Simulation summary

Compound  Space group  System  Theory  Remark  Thermoelectric power at 600 K and a carrier density of 1e+18 cm⁻³ [μV/K]  Thermoelectric power at 600 K and a carrier density of 1e+19 cm⁻³ [μV/K]  Thermoelectric power at 600 K and a carrier density of 1e+20 cm⁻³ [μV/K]  Thermoelectric power at 600 K and a carrier density of 1e+21 cm⁻³ [μV/K]
Ag4TiSe4  I-42m  holes  r²SCAN with spin–orbit coupling  The undoped crystal's own electrons and holes change the coefficient by 10 μV/K or more up to 10¹⁸ per cm³ at 900 K, and the second set's often at heavier doping and lower temperature too. Those values hang on the gap, and on giving electrons and holes the same relaxation time. r2SCAN usually makes a gap too narrow  687  489  293  125